Computed values

According to AM05, LiTiRhPb in No. 216 has a wavenumber of the lowest-lying optical phonon at the Brillouin zone centre (negative if imaginary) of 165.4 1/cm.
According to DFT-r2SCAN, WC-type RuB (biaxially strained by +2% in the (10-10) plane) has a wavenumber of the lowest-lying optical phonon at the Brillouin zone centre (negative if imaginary) of 491.6 1/cm.
According to DFT-PBEsol, NaCaLuH6 in No. 174 has a wavenumber of the lowest-lying optical phonon at the Brillouin zone centre (negative if imaginary) of 46.93 1/cm.
According to DFT-r2SCAN, Mn2GaB6 in No. 166 (with the lattice vectors of Al2GaB6) has a wavenumber of the lowest-lying optical phonon at the Brillouin zone centre (negative if imaginary) of 117.3 1/cm.
At the HISS+SOC level, MoZn2Al in No. 123 shows a wavenumber of the lowest-lying optical phonon at the Brillouin zone centre (negative if imaginary) of 175.5 1/cm.
According to PET-OMAD-S (machine-learned potential), Cu2Cd3Sn in No. 65 has a wavenumber of the lowest-lying optical phonon at the Brillouin zone centre (negative if imaginary) of 37.22 1/cm.
According to PET-OMAD-S (machine-learned potential), TiIrBi in No. 216 has a wavenumber of the lowest-lying optical phonon at the Brillouin zone centre (negative if imaginary) of 160.5 1/cm, a Tr(κ_L)/3 at 300 K of 9.670 W/mK and a lattice thermal conductivity (κ_xx + κ_yy + κ_zz)/3 at 300 K with one isotope per element of 9.742 W/mK.
According to DFT-PBEsol, WVC2 in No. 38 has a wavenumber of the lowest-lying optical phonon at the Brillouin zone centre (negative if imaginary) of 166.0 1/cm, a total EPC strength λ of 0.687 and an electronic mean free path at T = 300 K of 2.751 nm.
At the DFT-r2SCAN level, Ba2MnO3 in No. 71 (with the lattice vectors of Sr2MnO3) shows a wavenumber of the lowest-lying optical phonon at the Brillouin zone centre (negative if imaginary) of 105.7 1/cm.
At the DFT-r2SCAN level, GeNb3C3Sn in No. 38 shows a wavenumber of the lowest-lying optical phonon at the Brillouin zone centre (negative if imaginary) of 76.34 1/cm.
At the DFT-HSE06 level, VNbMoP3 in No. 146 (biaxially strained by +0.8% in the (0001) plane) shows a wavenumber of the lowest-lying optical phonon at the Brillouin zone centre (negative if imaginary) of 207.7 1/cm.
According to DFT-PBEsol, CoAg3C6P6 in No. 162 has a wavenumber of the lowest-lying optical phonon at the Brillouin zone centre (negative if imaginary) of -56.85 1/cm, a mean high-frequency relative permittivity of 8.596 and a long-wavelength refractive index n_∞ averaged over polarisation directions of 2.932.
At the DFT-HSE06 level, Rh2O3(II)-type Ga2O3 (-1% strain applied along the [001] axis) shows a wavenumber of the lowest-lying optical phonon at the Brillouin zone centre (negative if imaginary) of 137.9 1/cm.
At the DFT-PBEsol level, Ga2AlSb3 in No. 157 shows a wavenumber of the lowest-lying optical phonon at the Brillouin zone centre (negative if imaginary) of 38.26 1/cm, a Tr(κ_L)/3 at 300 K of 25.69 W/mK and a phonon thermal conductivity κ_ph in the plane normal to c at 300 K of 25.38 W/mK.
At the DFT-PBEsol level, Ti4Al3 in P6/mmm (+4.5% shear strain between [1-100] and [0001]) shows a wavenumber of the lowest-lying optical phonon at the Brillouin zone centre (negative if imaginary) of 156.5 1/cm.
At the DFT-r2SCAN level, Ca4Sc6O13 in No. 217 shows a wavenumber of the lowest-lying optical phonon at the Brillouin zone centre (negative if imaginary) of 52.44 1/cm.
At the SevenNet-l3i5 (machine-learned potential) level, CaCu2SiS4 in No. 121 shows a wavenumber of the lowest-lying optical phonon at the Brillouin zone centre (negative if imaginary) of 49.82 1/cm.
At the DFT-HSE06 level, BiAlPAs in No. 9 shows a wavenumber of the lowest-lying optical phonon at the Brillouin zone centre (negative if imaginary) of 49.49 1/cm.
According to DFT (LDA), NiAlGe in F-43m (at 12 GPa) has a wavenumber of the lowest-lying optical phonon at the Brillouin zone centre (negative if imaginary) of 245.5 1/cm.
At the DFT-PBEsol level, Zr2AgGa in No. 123 shows a wavenumber of the lowest-lying optical phonon at the Brillouin zone centre (negative if imaginary) of 106.9 1/cm, a phonon-limited basal-plane resistivity at 300 K of 22.24 μΩ·cm, a c-axis electron-phonon resistivity at 300 K of 46.29 μΩ·cm, a total EPC strength λ of 0.569 and an electronic mean free path at T = 300 K of 4.627 nm.
At the DFT-PBEsol level, Sn3Si7 in No. 119 (biaxially strained by -1.5% in the (001) plane) shows a wavenumber of the lowest-lying optical phonon at the Brillouin zone centre (negative if imaginary) of 24.54 1/cm.
According to DFT (LDA), NaSrZnBi in No. 216 has a wavenumber of the lowest-lying optical phonon at the Brillouin zone centre (negative if imaginary) of 56.59 1/cm.
According to BEEF-vdW, Ti3Cr2 in No. 166 has a wavenumber of the lowest-lying optical phonon at the Brillouin zone centre (negative if imaginary) of 171.4 1/cm.
At the DFT-r2SCAN level, Ni3InSn2 in P6/mmm (-3% biaxial strain in the (0001) plane) shows a wavenumber of the lowest-lying optical phonon at the Brillouin zone centre (negative if imaginary) of 80.51 1/cm.